Crystal & Symmetry & Method & Remark & Total magnetic moment per formula unit [μB] \\
\hline
Gd$_2$NF$_3$ & Ibam & r²SCAN & - & 0.00 \\
GdSnO & P4/nmm & HSE06 & other calculations of this phase find no net moment & 6.97 \\
La2MnAlS6 & P4/mmm & r²SCAN & doubtful; another spin order may be lower & 3.96 \\
FeOCl & Pmmn & LDA & - & 1.00 \\